First-principles data

r²SCAN predicts that Sc2ZrPd4Ge4 (space group Immm) has an unsigned quadrupole coupling constant (QCC) of Zr of 7.76 MHz, a position of the highest-frequency peak in the zirconium NQR spectrum of 2.13 MHz, an electric field gradient V_zz at Pd of -3.17 ×10²¹ V/m², an EFG asymmetry (Pd) of 0.32, an unsigned quadrupole coupling constant (QCC) of Pd of 50.5 MHz and a position of the highest-frequency peak in the palladium NQR spectrum of 14.9 MHz.

r²SCAN+U predicts that SrCaMnF6 (space group P312) has an unsigned quadrupole coupling constant (QCC) of Ca of 0.976 MHz, a position of the highest-frequency peak in the calcium NQR spectrum of 0.209 MHz, an electric field gradient V_zz at Mn of 1.14 ×10²¹ V/m², an EFG asymmetry (Mn) of 0.00, an unsigned quadrupole coupling constant (QCC) of Mn of 9.12 MHz and a position of the highest-frequency peak in the manganese NQR spectrum of 2.74 MHz.

r²SCAN+rVV10 gives CrPHS (space group R3m) an unsigned quadrupole coupling constant (QCC) of S of 6.98 MHz and a position of the highest-frequency peak in the sulfur NQR spectrum of 3.49 MHz.

r²SCAN+rVV10 gives NaEu2Se3 (space group Immm) an unsigned quadrupole coupling constant (QCC) of Eu of 16.9 MHz and a position of the highest-frequency peak in the europium NQR spectrum of 4.78 MHz.

r²SCAN+U predicts that MgMn3TiO8 (space group C2/m) has an unsigned quadrupole coupling constant (QCC) of Ti of 33.6 MHz and a position of the highest-frequency peak in the titanium NQR spectrum of 7.03 MHz.

r²SCAN predicts that ZrCrMn (space group Imma) has an unsigned quadrupole coupling constant (QCC) of Cr of 5.73 MHz, a position of the highest-frequency peak in the chromium NQR spectrum of 2.87 MHz, an electric field gradient V_zz at Mn of -1.38 ×10²¹ V/m², an EFG asymmetry (Mn) of 0.89, an unsigned quadrupole coupling constant (QCC) of Mn of 11.0 MHz and a position of the highest-frequency peak in the manganese NQR spectrum of 2.97 MHz.

r²SCAN predicts that EuCoOSe (space group P63mc) has an unsigned quadrupole coupling constant (QCC) of O of 1.90 MHz, a position of the highest-frequency peak in the oxygen NQR spectrum of 0.569 MHz, an electric field gradient V_zz at Se of -1.90 ×10²¹ V/m² and an EFG asymmetry (Se) of 0.00.

r²SCAN+U predicts that ZnCoPu2O8 (space group Cmmm) has an unsigned quadrupole coupling constant (QCC) of Co of 93.7 MHz and a position of the highest-frequency peak in the cobalt NQR spectrum of 19.7 MHz.

r²SCAN predicts that Zr2Nb2Ru (space group I4/mmm) has an unsigned quadrupole coupling constant (QCC) of Nb of 42.1 MHz, a position of the highest-frequency peak in the niobium NQR spectrum of 7.01 MHz, an electric field gradient V_zz at Ru of -4.51 ×10²¹ V/m², an EFG asymmetry (Ru) of 0.00, an unsigned quadrupole coupling constant (QCC) of Ru of 50.2 MHz and a position of the highest-frequency peak in the ruthenium NQR spectrum of 15.1 MHz.

r²SCAN gives NiCuSi (space group P21/m) an unsigned quadrupole coupling constant (QCC) of Cu of 14.8 MHz, a position of the highest-frequency peak in the copper NQR spectrum of 7.38 MHz, an electric field gradient V_zz at Si of -2.61 ×10²¹ V/m² and an EFG asymmetry (Si) of 0.52.

r²SCAN predicts that CsBa2(N3)5 (space group Pnma) has an unsigned quadrupole coupling constant (QCC) of Ba of 26.2 MHz and a position of the highest-frequency peak in the barium NQR spectrum of 13.9 MHz.

r²SCAN gives Rb2GdF6 (space group P-62m) an unsigned quadrupole coupling constant (QCC) of Gd of 102 MHz and a position of the highest-frequency peak in the gadolinium NQR spectrum of 50.8 MHz.